Calculated properties

fcc Au(111)/orthorhombic TiP2S6(100) junction | r²SCAN+rVV10 | smallest cross-interface atomic separation: 2.46 angstrom | interface dipole (ID): 0.0291 eV
Ag2Ba2AsP (P-6m2, no. 187) | HSE06+SOC | intrinsic thermopower at 600 K: 259 uV/K | intrinsic thermopower at 900 K: 174 uV/K
Sn12Pt4Rb(301) surface (Im-3, no. 204) | r2SCAN | work function Φ: 3.86 eV
MnS6F2 (C2/m, no. 12) | r²SCAN+rVV10 | in-plane effective electron mass m*_e,∥: 1.6 m0 | m_e* (DOS): 1.7 m0 | conduction-band effective DOS at 300 K: 5.8e+19 cm^-3 | splitting between the lowest CB and the next like-spin CB: 0.29 eV | effective mass of a hole (m*_h): 2.6 m0 | hole effective mass parallel to the layers: 2.3 m0